According to DFT (PBEsol), ZnY2Si2 (Immm) has a bulk resistivity at room temperature of 41 μΩ-cm.